r2SCAN+rVV10 predicts that a random mixed crystal of Sn0.762Nb0.238Se2 in P-3m1, No. 164 has a mean magnitude of m_s(Nb) inside atomic spheres of 0.14 Bohr magnetons.